Computed values

Q: What does r²SCAN give for monoclinic Pa3Fr4Si4O17 (C2/m, monoclinic)?
A: The transport spin polarization is 100 %.